Computed values

amorphous Ta0.7Si0.3O2.35 on monolayer MoS2
functional: r²SCAN
remark: a learned potential made the glass; this method failed its lab check
gate insulator density ρ_ins: 5.440 g/cm3
relative permittivity of the insulating film at optical frequencies: 3.288